First-principles data

compound & space group & theory & conventional cell volume [Å³] & number of formula units Z \\
\hline
Bi5O7I & C2/m & r2SCAN+rVV10 & 974.0 & 4 \\